DFT results

Crystal, Space group, Method, Result
Ni4Hf3As4, No. 121, hybrid DFT (HSE06), calculated Eg (direct) 1.18 eV; calculated Eg (with SOC) 0.76 eV; calculated direct band gap with SOC 1.14 eV
Al4GaCuSe8, No. 81, hybrid DFT (HSE06), calculated Eg (direct) 1.71 eV
BiBaLi, No. 194, hybrid DFT (HSE06), calculated Eg (direct) 1.15 eV; calculated Eg (with SOC) 0.48 eV; calculated direct band gap with SOC 0.55 eV
V6Zn6Cu5O26, No. 2, r2SCAN+U, calculated Eg (direct) 1.65 eV
Cu3Zn3(AsO4)4, P21/c, hybrid DFT (HSE06), calculated Eg (direct) 3.92 eV
NH4MnPO4·H2O, No. 62, hybrid DFT (HSE06), calculated Eg (direct) 4.99 eV
brannerite-type V2CuO6, No. 12, hybrid DFT (HSE06), calculated Eg (direct) 3.33 eV
SnMnF6, No. 148, hybrid DFT (HSE06), calculated Eg (direct) 4.08 eV; calculated Eg (with SOC) 4.08 eV